First-principles data

r2SCAN+rVV10 predicts that amorphous GeS (atomic ratio Ge:S = 39:61) (remark: a learned potential made the glass; this method failed its lab check; its conductivities tend to be low) has a vibrational thermal conductivity at 100 K in the Allen–Feldman model of 0.190 W/(m·K), a vibrational thermal conductivity at 150 K in the Allen–Feldman model of 0.214 W/(m·K), a vibrational thermal conductivity at 200 K in the Allen–Feldman model of 0.228 W/(m·K), a vibrational thermal conductivity at 250 K in the Allen–Feldman model of 0.235 W/(m·K), a vibrational thermal conductivity at 400 K in the Allen–Feldman model of 0.245 W/(m·K) and a vibrational thermal conductivity at 500 K in the Allen–Feldman model of 0.248 W/(m·K).